DFT results

r²SCAN predicts that AlLa2Si (Amm2) has a resistivity × MFP, worst axis of 64.8 ×10⁻¹⁶ Ω m².
r²SCAN gives Zr2CuB2 (Cmmm) a resistivity × MFP, worst axis of 15.3 ×10⁻¹⁶ Ω m².
r²SCAN gives CaCoIn6 (P4/mmm) a resistivity × MFP, worst axis of 21.6 ×10⁻¹⁶ Ω m².
r²SCAN predicts that BaLa2Ru (R3m) has a resistivity × MFP, worst axis of 76.4 ×10⁻¹⁶ Ω m².
r²SCAN gives MnV2B2 (P4/mbm) a resistivity × MFP, worst axis of 11.2 ×10⁻¹⁶ Ω m².
r²SCAN gives Pd12GaBi3 (P4/mmm) a resistivity × MFP, worst axis of 32.9 ×10⁻¹⁶ Ω m².
r²SCAN predicts that Au4Ca2Ba3 (C2/m) has a resistivity × MFP, worst axis of 35.9 ×10⁻¹⁶ Ω m².
r²SCAN gives AuCu4Y5 (P4/mmm) a resistivity × MFP, worst axis of 17.2 ×10⁻¹⁶ Ω m².
r²SCAN gives CuRuHf4 (P4/mmm) a resistivity × MFP, worst axis of 30.5 ×10⁻¹⁶ Ω m².
r²SCAN predicts that GaNi12Mn3 (P4/mmm) has a resistivity × MFP, worst axis of 19.4 ×10⁻¹⁶ Ω m² and a degree of spin polarization of the current of 45 %.
r²SCAN gives AuFe2Y5 (I4/mcm) a resistivity × MFP, worst axis of 41.3 ×10⁻¹⁶ Ω m² and a degree of spin polarization of the current of 26 %.
r²SCAN predicts that AuCuSc2 (P4/mmm) has a resistivity × MFP, worst axis of 10.8 ×10⁻¹⁶ Ω m².
r²SCAN predicts that Al4IrRh3 (Pmmm) has a resistivity × MFP, worst axis of 21.4 ×10⁻¹⁶ Ω m².
r2SCAN+rVV10 gives SnAuSe4 (C2/m) a resistivity × MFP, worst axis of 135 ×10⁻¹⁶ Ω m².
r²SCAN gives AlGaCuTa (Pmmm) a resistivity × MFP, worst axis of 17.3 ×10⁻¹⁶ Ω m².
r²SCAN predicts that IrNi3 (Cmmm) has a resistivity × MFP, worst axis of 7.29 ×10⁻¹⁶ Ω m² and a degree of spin polarization of the current of 6 %.
r²SCAN predicts that Pd3Mg2Y3 (P6_3/mcm) has a resistivity × MFP, worst axis of 23.6 ×10⁻¹⁶ Ω m².
r2SCAN+rVV10 predicts that Bi3RhCa (Amm2) has a resistivity × MFP, worst axis of 23.1 ×10⁻¹⁶ Ω m².
r²SCAN gives GaNi8 (I4/mmm) a resistivity × MFP, worst axis of 7.47 ×10⁻¹⁶ Ω m² and a degree of spin polarization of the current of 48 %.
r²SCAN gives SnZn2Sc3 (Cmmm) a resistivity × MFP, worst axis of 45.2 ×10⁻¹⁶ Ω m².
r²SCAN gives InPtNi2 (I4/mmm) a resistivity × MFP, worst axis of 13.9 ×10⁻¹⁶ Ω m².
r²SCAN predicts that Cr6CN (P-1) has a resistivity × MFP, worst axis of 154 ×10⁻¹⁶ Ω m².
r²SCAN predicts that ScAu2Sb (P4/mmm) has a resistivity × MFP, worst axis of 14.5 ×10⁻¹⁶ Ω m².
r²SCAN gives ZnPt8Pd2 (C2/m) a resistivity × MFP, worst axis of 13.2 ×10⁻¹⁶ Ω m².
r²SCAN gives SnRh2Y6 (Immm) a resistivity × MFP, worst axis of 53.3 ×10⁻¹⁶ Ω m².
r²SCAN predicts that ZrMg5 (C2/m) has a resistivity × MFP, worst axis of 28.0 ×10⁻¹⁶ Ω m².
r²SCAN gives Ru6La2CaP6 (Immm) a resistivity × MFP, worst axis of 34.3 ×10⁻¹⁶ Ω m².
r²SCAN predicts that Ni3Rh2 (Immm) has a resistivity × MFP, worst axis of 9.31 ×10⁻¹⁶ Ω m² and a degree of spin polarization of the current of 14 %.
r²SCAN gives ZnIrNb (P-62m) a resistivity × MFP, worst axis of 17.8 ×10⁻¹⁶ Ω m².
r²SCAN gives InIrTi (C2/m) a resistivity × MFP, worst axis of 16.9 ×10⁻¹⁶ Ω m².
r²SCAN predicts that Sn3Pd12Nb (P4/mmm) has a resistivity × MFP, worst axis of 149 ×10⁻¹⁶ Ω m².
r²SCAN predicts that AlAg4Y5 (P4/mmm) has a resistivity × MFP, worst axis of 33.5 ×10⁻¹⁶ Ω m².